Simulation summary

Task: estimate the PBEsol result for SrAu2O2 (I41/amd) (remark: doubtful).
Answer: average high-frequency dielectric constant 7.243 and direction-averaged n(0) 2.691

Q: What does HSE06 give for strontium orthoborate (Pnnm, orthorhombic)?
A: The calculated band-gap energy is 5.30 eV.

Q: What does r2SCAN give for Pt2PdSn (P4/mmm) (remark: metallic, and in good metals electrons carry most of the heat)?
A: The κ<sub>e</sub> (Wiedemann–Franz, 300 K) is 21 W/m-K, the B/G is 2.84, the longitudinal speed of sound is 4.35 km s⁻¹, the v<sub>t</sub> is 2.13 km s⁻¹, the average sound velocity is 2.39 km s⁻¹, the θ<sub>Debye</sub> is 282 K and the minimum phonon thermal conductivity is 0.75 W/m-K.

Task: estimate the r2SCAN+rVV10 result for Sn(BF4)2 (C2/m).
Answer: atomic volume 11.6 Å3/atom

Q: What does r2SCAN+rVV10 with HSE06 band edges give for La<sub>2</sub>O<sub>3</sub>(0001) (P-3m1)/GaGeTe(0001) (R-3m)?
A: The VBO (La<sub>2</sub>O<sub>3</sub> relative to GaGeTe) is -1.22 eV and the CBO (La<sub>2</sub>O<sub>3</sub> relative to GaGeTe) is 3.25 eV.

Q: What does G0W0@r2SCAN give for Nb<sub>4</sub>O<sub>24</sub>Sr<sub>7</sub>Zr<sub>4</sub> (R3, rhombohedral) (start: r²SCAN)?
A: The quasiparticle residue Z<sub>F</sub> at the Fermi surface in G₀W₀ starting from r2SCAN is 0.57, the quasiparticle band narrowing at the Fermi energy (G₀W₀ on top of r²SCAN) is 8 % and the occupied bandwidth from G₀W₀ on top of r²SCAN is 0.28 eV.

Task: estimate the r2SCAN + spin-orbit coupling result for CaO<sub>9</sub>Sr<sub>2</sub>Ti<sub>3</sub> (Pm, monoclinic).
Answer: spin-splitting energy ΔE (VB) 0.00 meV and conduction-band spin splitting Δ<sub>c</sub> 0.00 meV

Q: What does r2SCAN give for Pt2PdSi (Cmcm)?
A: The elastic constant C<sub>44</sub> is 38.2 GPa, the elastic constant C<sub>55</sub> is 80.2 GPa and the elastic constant C<sub>66</sub> is 51.8 GPa.

Task: estimate the PBEsol result for MgS<sub>5</sub>SeSr<sub>5</sub> (Cm, monoclinic).
Answer: hole effective mass (harmonic mean over directions) 0.492 m_0, G<sub>H</sub> 32.88 GPa, polycrystalline Young's modulus (Hill) 81.88 GPa, highest Gamma-point phonon wavenumber of the calculated cell 249.5 cm⁻¹, energy of mixing ΔE<sub>mix</sub> (reference states: Sr<sub>5</sub>MgS<sub>6</sub> and Sr<sub>5</sub>MgSe<sub>6</sub>, both in space group C2/m) 3.461 meV atom⁻¹ and ν<sub>H</sub> 0.245

Q: What does PBEsol+DMFT at 600 K with a fixed double counting give for Ca<sub>2</sub>La<sub>2</sub>N<sub>6</sub>NiTi<sub>2</sub> (I4/mmm, tetragonal) (double counting: fixed, bands: pbesol, kelvin: 600)?
A: The spectral weight on magnetic ions normalised to the total at the poorer edge of the DMFT energy gap, assigned 0 if there is no gap or a broad band sets it is 0.00 %.

Q: What does r2SCAN+rVV10 give for C<sub>15</sub>H<sub>10</sub>Cl<sub>2</sub>O<sub>2</sub> (P-1, triclinic)?
A: The electron band mass is 3.80 m_0.

Q: What does LDA give for SrAg2Te2 (P-3m1) (on the lattice of CaAg2Te2)?
A: The calculated E<sub>g</sub>^dir is 0.938 eV.

Task: estimate the r2SCAN result for a (1 1 0)-oriented Ba<sub>2</sub>BiO<sub>6</sub>Sc surface (Fm-3m, cubic) (half a plane of O termination above Ba<sub>2</sub>BiScO<sub>2</sub>).
Answer: calculated E<sub>g</sub>(surface) 1.47 eV

Task: estimate the HSE06 + spin-orbit coupling result for electrons in K(HF)(H2PO4) (P21/c).
Answer: S (300 K, doping 1e+18 cm⁻³) -412 μV K⁻¹, S (300 K, doping 1e+19 cm⁻³) -218 μV K⁻¹ and S (300 K, doping 1e+20 cm⁻³) -71 μV K⁻¹

Q: What does MACE-MPA-0 (machine-learned potential) give for zinc(II) selenide (P4<sub>2</sub>/mnm, tetragonal) (biaxial ε<sub>∥</sub> = -1.5%, (100) plane)?
A: The strain energy per atom is 1.646 meV atom⁻¹ and the mean in-plane normal stress in the tension-positive convention is -0.763 GPa.

Task: estimate the r2SCAN+rVV10 result for Bi<sub>4</sub>Te<sub>7</sub>V (P-3m1, trigonal).
Answer: V<sub>zz</sub> at the V nucleus 1.06 ×10²¹ V/m², vanadium electric field gradient (EFG) asymmetry parameter 0.00, modulus of the vanadium nuclear quadrupole coupling e²Qq/h 1.33 MHz and highest nuclear quadrupole resonance frequency of vanadium 0.285 MHz

Experimentally, SrO (Fm-3m) has a bulk modulus of 91 GPa (halite, 298 K, isothermal).
Q: What does rigid-ion Morse (force field) give for NaCl-type strontia?
A: The K<sub>0</sub> is 76 GPa.

Task: estimate the r2SCAN result for Hf2ZrNi2AuZn3 (Amm2).
Answer: atomic volume 16.1 Å3/atom

Q: What does SevenNet-0 (machine-learned potential) give for Mg<sub>5</sub>Se<sub>2</sub>Te<sub>3</sub> (I-4m2, tetragonal) (uniaxial strain ε = +1.6% along [001])?
A: The atomic volume is 31.4 Å3/atom.

Task: estimate the MACE-MPA-0 (machine-learned potential) result for Ca<sub>2</sub>MgS<sub>3</sub> (Immm, orthorhombic).
Answer: formation enthalpy -1.88 eV per atom

Q: What does r2SCAN+U give for Sr3FeMoO7 (#107)?
A: The B/G is 1.96, the longitudinal speed of sound is 6.34 km s⁻¹, the v<sub>t</sub> is 3.49 km s⁻¹, the average sound velocity is 3.89 km s⁻¹, the θ<sub>Debye</sub> is 487 K and the minimum phonon thermal conductivity is 1.3 W/m-K.

Q: What does r2SCAN with HSE06 band edges give for an In contact to CdSe(0001) (remark: this method failed a lab check: a barrier's change between two contacts on one III–V crystal; this method failed a lab check: a barrier's change between two nitrides or other such compounds on Si or Ge)?
A: The n-type Schottky barrier height is -0.0873 eV and the p-type Schottky barrier height is 1.50 eV.

Task: estimate the r2SCAN result for La2Mg3Co2Al (Cm).
Answer: Drude plasma energy ħΩ_p 3.04 eV, square root of the mean-square Fermi velocity 3.47 ×10⁵ m/s, resistivity–mean free path product (ρλ) 19.7 ×10⁻¹⁶ Ω m², ħω_p,min 2.62 eV, maximum plasma energy ħω_p 3.60 eV and ρ × λ (best axis) 14.2 ×10⁻¹⁶ Ω m²

Task: estimate the HSE06 result for the complex formed by Al at the Si position and Y at the Zr position in zirconium orthosilicate (I4<sub>1</sub>/amd, tetragonal) (remark: shallow levels aren't counted).
Answer: lowest stable q -2 e

Q: What does r2SCAN give for a dilute Hf solute in TaSiAs (P4/nmm) (remark: it replaces Ta)?
A: The solution energy referenced to the solute chemical potential at saturation is 0.03 eV and the volume change is 3.8 Å³ per solute atom.

Q: What does r2SCAN+rVV10 give for C<sub>20</sub>H<sub>10</sub>ClN<sub>5</sub>OS (P-1, triclinic)?
A: The V<sub>zz</sub> at the O nucleus is -13.6 ×10²¹ V/m², the oxygen electric field gradient (EFG) asymmetry parameter is 0.25, the modulus of the oxygen nuclear quadrupole coupling e²Qq/h is 8.44 MHz, the highest nuclear quadrupole resonance frequency of oxygen is 2.50 MHz, the V<sub>zz</sub> at the S nucleus is 18.5 ×10²¹ V/m² and the sulfur electric field gradient (EFG) asymmetry parameter is 0.71.

Q: What does r2SCAN give for WRe5Ga6Si6 (Pmm2)?
A: The formation enthalpy is -0.28 eV per atom.

Q: What does r2SCAN+rVV10 with HSE06 band edges give for MgTiO<sub>3</sub>(0001) (R-3)/WS<sub>2</sub>(0001) (P6<sub>3</sub>/mmc)?
A: The VBO (MgTiO<sub>3</sub> relative to WS<sub>2</sub>) is -0.401 eV and the CBO (MgTiO<sub>3</sub> relative to WS<sub>2</sub>) is 3.36 eV.

Task: estimate the r2SCAN result for Pb<sub>3</sub>SZr<sub>5</sub> (P6<sub>3</sub>/mcm, hexagonal).
Answer: V<sub>zz</sub> at the Pb nucleus 28.5 ×10²¹ V/m², lead electric field gradient (EFG) asymmetry parameter 0.77, V<sub>zz</sub> at the S nucleus -3.01 ×10²¹ V/m², sulfur electric field gradient (EFG) asymmetry parameter 0.00, modulus of the sulfur nuclear quadrupole coupling e²Qq/h 5.06 MHz and highest nuclear quadrupole resonance frequency of sulfur 2.53 MHz

Task: estimate the r2SCAN result for CGaMn<sub>2</sub> (R3m, rhombohedral).
Answer: magnetic moment 0.00 Bohr magnetons per atom

Task: estimate the r2SCAN+rVV10 result for AsAuSr<sub>2</sub> (Fm-3m, cubic).
Answer: square root of the per-axis mean-square displacement (MSD) of Sr at 0 K 0.045 angstrom, square root of the per-axis mean-square displacement (MSD) of Au at 0 K 0.044 angstrom and square root of the per-axis mean-square displacement (MSD) of As at 0 K 0.046 angstrom

In the lab, BaCrO4 (Pnma) shows a density of 4.5 g/cm³ (288 K, printed as specific gravity).
Q: What does r2SCAN give for hashemite (barium chromate)?
A: The energy above the convex hull is 0.0 meV atom⁻¹, the atomisation energy per atom is 5.40 eV per atom and the calculated density is 4.55 g/cc.